[r2SCAN + spin-orbit coupling] Hf2N2S [P-3m1], electrons: S at carrier concentration 1e+18 cm⁻³ and T = 600 K = -548 μV/K, S at carrier concentration 1e+19 cm⁻³ and T = 600 K = -351 μV/K, S at carrier concentration 1e+20 cm⁻³ and T = 600 K = -167 μV/K, S at carrier concentration 1e+21 cm⁻³ and T = 600 K = -49 μV/K
[r2SCAN + spin-orbit coupling] 1:2 ordered perovskite Nb2MgBa3O9, electrons: S at carrier concentration 1e+18 cm⁻³ and T = 600 K = -702 μV/K, S at carrier concentration 1e+19 cm⁻³ and T = 600 K = -505 μV/K, S at carrier concentration 1e+20 cm⁻³ and T = 600 K = -319 μV/K, S at carrier concentration 1e+21 cm⁻³ and T = 600 K = -158 μV/K
[r2SCAN + spin-orbit coupling] NbOCl3 [P-421m], holes (remark: The holes are so heavy that they may hop rather than move in bands, which the calculation assumes): S at carrier concentration 1e+18 cm⁻³ and T = 600 K = 851 μV/K, S at carrier concentration 1e+19 cm⁻³ and T = 600 K = 652 μV/K, S at carrier concentration 1e+20 cm⁻³ and T = 600 K = 454 μV/K, S at carrier concentration 1e+21 cm⁻³ and T = 600 K = 256 μV/K
[HSE06 + spin-orbit coupling] GaI3O9 [P63], electrons: S at carrier concentration 1e+18 cm⁻³ and T = 600 K = -676 μV/K, S at carrier concentration 1e+19 cm⁻³ and T = 600 K = -478 μV/K, S at carrier concentration 1e+20 cm⁻³ and T = 600 K = -282 μV/K, S at carrier concentration 1e+21 cm⁻³ and T = 600 K = -96 μV/K
[HSE06 + spin-orbit coupling] InAsS [P21/m], electrons: S at carrier concentration 1e+21 cm⁻³ and T = 600 K = -85 μV/K
[HSE06 + spin-orbit coupling] TaCu3Te2Se2 [Cmm2], electrons: S at carrier concentration 1e+18 cm⁻³ and T = 600 K = -695 μV/K, S at carrier concentration 1e+19 cm⁻³ and T = 600 K = -497 μV/K, S at carrier concentration 1e+20 cm⁻³ and T = 600 K = -302 μV/K, S at carrier concentration 1e+21 cm⁻³ and T = 600 K = -116 μV/K
[HSE06 + spin-orbit coupling] Cd2HgS3 [Cmc21], holes: S at carrier concentration 1e+18 cm⁻³ and T = 600 K = 663 μV/K, S at carrier concentration 1e+19 cm⁻³ and T = 600 K = 466 μV/K, S at carrier concentration 1e+20 cm⁻³ and T = 600 K = 273 μV/K, S at carrier concentration 1e+21 cm⁻³ and T = 600 K = 110 μV/K
[r2SCAN + spin-orbit coupling] anticotunnite Na2S, electrons: S at carrier concentration 1e+18 cm⁻³ and T = 600 K = -423 μV/K, S at carrier concentration 1e+19 cm⁻³ and T = 600 K = -231 μV/K, S at carrier concentration 1e+20 cm⁻³ and T = 600 K = -81 μV/K
[HSE06 + spin-orbit coupling] Cd4SeS3 [R3m], electrons: S at carrier concentration 1e+18 cm⁻³ and T = 600 K = -349 μV/K, S at carrier concentration 1e+19 cm⁻³ and T = 600 K = -166 μV/K, S at carrier concentration 1e+20 cm⁻³ and T = 600 K = -51 μV/K
[r2SCAN + spin-orbit coupling] NaLaTiO4 [P4/nmm], electrons: S at carrier concentration 1e+18 cm⁻³ and T = 600 K = -627 μV/K, S at carrier concentration 1e+19 cm⁻³ and T = 600 K = -429 μV/K, S at carrier concentration 1e+20 cm⁻³ and T = 600 K = -231 μV/K, S at carrier concentration 1e+21 cm⁻³ and T = 600 K = -56 μV/K
[HSE06 + spin-orbit coupling] In2CdGeN4 [I-42m], holes: S at carrier concentration 1e+18 cm⁻³ and T = 600 K = 760 μV/K, S at carrier concentration 1e+19 cm⁻³ and T = 600 K = 562 μV/K, S at carrier concentration 1e+20 cm⁻³ and T = 600 K = 369 μV/K, S at carrier concentration 1e+21 cm⁻³ and T = 600 K = 192 μV/K
[HSE06 + spin-orbit coupling] ramsdellite TiO2 [Pnma], holes: S at carrier concentration 1e+18 cm⁻³ and T = 600 K = 723 μV/K, S at carrier concentration 1e+19 cm⁻³ and T = 600 K = 525 μV/K, S at carrier concentration 1e+20 cm⁻³ and T = 600 K = 329 μV/K, S at carrier concentration 1e+21 cm⁻³ and T = 600 K = 154 μV/K
[r2SCAN + spin-orbit coupling] MgKP [P4/nmm], holes: S at carrier concentration 1e+18 cm⁻³ and T = 600 K = 737 μV/K, S at carrier concentration 1e+19 cm⁻³ and T = 600 K = 539 μV/K, S at carrier concentration 1e+20 cm⁻³ and T = 600 K = 342 μV/K, S at carrier concentration 1e+21 cm⁻³ and T = 600 K = 158 μV/K
[HSE06 + spin-orbit coupling] As2TeSe2 [C2/m], electrons: S at carrier concentration 1e+18 cm⁻³ and T = 600 K = -486 μV/K, S at carrier concentration 1e+19 cm⁻³ and T = 600 K = -290 μV/K, S at carrier concentration 1e+20 cm⁻³ and T = 600 K = -117 μV/K, S at carrier concentration 1e+21 cm⁻³ and T = 600 K = -68 μV/K
[r2SCAN + spin-orbit coupling] ScYBa2S5 [Cmc21], electrons: S at carrier concentration 1e+18 cm⁻³ and T = 600 K = -524 μV/K, S at carrier concentration 1e+19 cm⁻³ and T = 600 K = -328 μV/K, S at carrier concentration 1e+20 cm⁻³ and T = 600 K = -151 μV/K
[r2SCAN + spin-orbit coupling] CuSbS3 [R-3], holes (remark: The undoped crystal's own electrons and holes change the coefficient by 10 μV/K or more up to 10¹⁸ per cm³ at 300 K, up to 10¹⁹ at 600 K and up to 10²⁰ at 900 K, and the second set's often at heavier doping and lower temperature too. Those values, of which some even have their sign reversed, hang on the gap, and on giving electrons and holes the same relaxation time. r2SCAN usually makes a gap too narrow. HSE06 gives these bands a gap of 0.86 eV): S at carrier concentration 1e+18 cm⁻³ and T = 600 K = -89 μV/K, S at carrier concentration 1e+19 cm⁻³ and T = 600 K = 273 μV/K, S at carrier concentration 1e+20 cm⁻³ and T = 600 K = 309 μV/K, S at carrier concentration 1e+21 cm⁻³ and T = 600 K = 130 μV/K
[r2SCAN + spin-orbit coupling] c-Na3PSe4, holes: S at carrier concentration 1e+18 cm⁻³ and T = 600 K = 642 μV/K, S at carrier concentration 1e+19 cm⁻³ and T = 600 K = 444 μV/K, S at carrier concentration 1e+20 cm⁻³ and T = 600 K = 253 μV/K, S at carrier concentration 1e+21 cm⁻³ and T = 600 K = 105 μV/K
[HSE06 + spin-orbit coupling] cubic antiperovskite SnBa3O, holes: S at carrier concentration 1e+18 cm⁻³ and T = 600 K = 24 μV/K, S at carrier concentration 1e+19 cm⁻³ and T = 600 K = 57 μV/K, S at carrier concentration 1e+20 cm⁻³ and T = 600 K = 92 μV/K, S at carrier concentration 1e+21 cm⁻³ and T = 600 K = 56 μV/K
[r2SCAN + spin-orbit coupling] SrHfAs2O8 [C2/m], holes: S at carrier concentration 1e+18 cm⁻³ and T = 600 K = 798 μV/K, S at carrier concentration 1e+19 cm⁻³ and T = 600 K = 600 μV/K, S at carrier concentration 1e+20 cm⁻³ and T = 600 K = 401 μV/K, S at carrier concentration 1e+21 cm⁻³ and T = 600 K = 202 μV/K
[r2SCAN + spin-orbit coupling] BiInS3 [P21/m], holes (remark: The undoped crystal's own electrons and holes change the coefficient by 10 μV/K or more up to 10¹⁸ per cm³ at 900 K, and the second set's often at heavier doping and lower temperature too. Those values hang on the gap, and on giving electrons and holes the same relaxation time. r2SCAN usually makes a gap too narrow. HSE06 gives these bands a gap of 1.39 eV): S at carrier concentration 1e+18 cm⁻³ and T = 600 K = 727 μV/K, S at carrier concentration 1e+19 cm⁻³ and T = 600 K = 529 μV/K, S at carrier concentration 1e+20 cm⁻³ and T = 600 K = 331 μV/K, S at carrier concentration 1e+21 cm⁻³ and T = 600 K = 138 μV/K
[HSE06 + spin-orbit coupling] PbPt5Si [P4/mmm], holes: S at carrier concentration 1e+18 cm⁻³ and T = 600 K = 1 μV/K, S at carrier concentration 1e+19 cm⁻³ and T = 600 K = 1 μV/K, S at carrier concentration 1e+20 cm⁻³ and T = 600 K = 1 μV/K, S at carrier concentration 1e+21 cm⁻³ and T = 600 K = 6 μV/K
[HSE06 + spin-orbit coupling] Pd2La2O5 [P42/m], electrons: S at carrier concentration 1e+18 cm⁻³ and T = 600 K = -678 μV/K, S at carrier concentration 1e+19 cm⁻³ and T = 600 K = -481 μV/K, S at carrier concentration 1e+20 cm⁻³ and T = 600 K = -289 μV/K, S at carrier concentration 1e+21 cm⁻³ and T = 600 K = -128 μV/K
[r2SCAN + spin-orbit coupling] Ba2TeSe3 [Immm], holes (remark: The undoped crystal's own electrons and holes change the coefficient by 10 μV/K or more up to 10²¹ per cm³ at 300 K, up to 10²¹ at 600 K and up to 10²¹ at 900 K, and the second set's often at heavier doping and lower temperature too. Those values, of which some even have their sign reversed, hang on the overlap, and on giving electrons and holes the same relaxation time. r2SCAN can close a real gap. HSE06 gives these bands no gap): S at carrier concentration 1e+18 cm⁻³ and T = 600 K = -1 μV/K, S at carrier concentration 1e+19 cm⁻³ and T = 600 K = -1 μV/K, S at carrier concentration 1e+20 cm⁻³ and T = 600 K = -2 μV/K, S at carrier concentration 1e+21 cm⁻³ and T = 600 K = -10 μV/K
[r2SCAN + spin-orbit coupling] Ti4Ag2O9 [C2/m], holes: S at carrier concentration 1e+18 cm⁻³ and T = 600 K = 742 μV/K, S at carrier concentration 1e+19 cm⁻³ and T = 600 K = 544 μV/K, S at carrier concentration 1e+20 cm⁻³ and T = 600 K = 345 μV/K, S at carrier concentration 1e+21 cm⁻³ and T = 600 K = 139 μV/K
[r2SCAN + spin-orbit coupling] ZrSrTeO6 [P-31c], electrons: S at carrier concentration 1e+18 cm⁻³ and T = 600 K = -619 μV/K, S at carrier concentration 1e+19 cm⁻³ and T = 600 K = -421 μV/K, S at carrier concentration 1e+20 cm⁻³ and T = 600 K = -233 μV/K, S at carrier concentration 1e+21 cm⁻³ and T = 600 K = -72 μV/K
[r2SCAN + spin-orbit coupling] C6H6BrCdNO3 [P-1], electrons (remark: The electrons are so heavy that they may hop rather than move in bands, which the calculation assumes): S at carrier concentration 1e+18 cm⁻³ and T = 600 K = -717 μV/K, S at carrier concentration 1e+19 cm⁻³ and T = 600 K = -519 μV/K, S at carrier concentration 1e+20 cm⁻³ and T = 600 K = -320 μV/K, S at carrier concentration 1e+21 cm⁻³ and T = 600 K = -114 μV/K
[r2SCAN + spin-orbit coupling] CdCu2GeTeSe3 [Cm], electrons (remark: The undoped crystal's own electrons and holes change the coefficient by 10 μV/K or more up to 10¹⁸ per cm³ at 600 K and up to 10¹⁹ at 900 K, and the second set's often at heavier doping and lower temperature too. Those values hang on the gap, and on giving electrons and holes the same relaxation time. r2SCAN usually makes a gap too narrow. HSE06 gives these bands a gap of 0.72 eV): S at carrier concentration 1e+18 cm⁻³ and T = 600 K = -128 μV/K, S at carrier concentration 1e+19 cm⁻³ and T = 600 K = -149 μV/K, S at carrier concentration 1e+20 cm⁻³ and T = 600 K = -94 μV/K
[HSE06 + spin-orbit coupling] YCu2InO4 [P-3m1], holes: S at carrier concentration 1e+18 cm⁻³ and T = 600 K = 834 μV/K, S at carrier concentration 1e+19 cm⁻³ and T = 600 K = 636 μV/K, S at carrier concentration 1e+20 cm⁻³ and T = 600 K = 438 μV/K, S at carrier concentration 1e+21 cm⁻³ and T = 600 K = 242 μV/K
[HSE06 + spin-orbit coupling] TaMg2N3 [Cmc21], holes: S at carrier concentration 1e+18 cm⁻³ and T = 600 K = 770 μV/K, S at carrier concentration 1e+19 cm⁻³ and T = 600 K = 572 μV/K, S at carrier concentration 1e+20 cm⁻³ and T = 600 K = 375 μV/K, S at carrier concentration 1e+21 cm⁻³ and T = 600 K = 184 μV/K
[HSE06 + spin-orbit coupling] AgNbO(SeO3)2 [Cmcm], electrons: S at carrier concentration 1e+18 cm⁻³ and T = 600 K = -735 μV/K, S at carrier concentration 1e+19 cm⁻³ and T = 600 K = -536 μV/K, S at carrier concentration 1e+20 cm⁻³ and T = 600 K = -339 μV/K, S at carrier concentration 1e+21 cm⁻³ and T = 600 K = -150 μV/K
[r2SCAN + spin-orbit coupling] Na2SrMg(PO4)2 [C2/c], electrons: S at carrier concentration 1e+18 cm⁻³ and T = 600 K = -487 μV/K, S at carrier concentration 1e+19 cm⁻³ and T = 600 K = -292 μV/K, S at carrier concentration 1e+20 cm⁻³ and T = 600 K = -121 μV/K
[HSE06 + spin-orbit coupling] kalsilite (KAlSiO4) [P63], electrons: S at carrier concentration 1e+18 cm⁻³ and T = 600 K = -492 μV/K, S at carrier concentration 1e+19 cm⁻³ and T = 600 K = -297 μV/K, S at carrier concentration 1e+20 cm⁻³ and T = 600 K = -124 μV/K